DFT results

Task: estimate the r2SCAN+U+rVV10 shifted to the HSE06 gap result for NiSnCl₆ (nickel tin chloride) (P3̄1c).
Answer: real part of the refractive index at 589 nm with the electric field perpendicular to c 1.95 and real part of the refractive index for E ∥ c at 589 nm 1.91

Q: What does HSE give for K2OsBr6 (C2/m)?
A: The calculated bandgap is 1.3 eV.